Calculated properties

With DFT (r2SCAN), we obtain for Ca₂PtGeP₄ (#2) a heat of formation of -0.84 eV/atom.

Calculations on Fe₂Co₃Pt₄ (#12) with hybrid DFT (HSE06) (remark: doubtful: it includes the strain energy of another functional's geometry) yield a heat of formation of -0.42 eV/atom.

With DFT (r2SCAN), we obtain for Ge(SO₄)₂ (#146) a heat of formation of -1.36 eV/atom.

Calculations on Li₄MnNbW₂O₁₂ (#1) with r2SCAN+U yield a heat of formation of -2.41 eV/atom.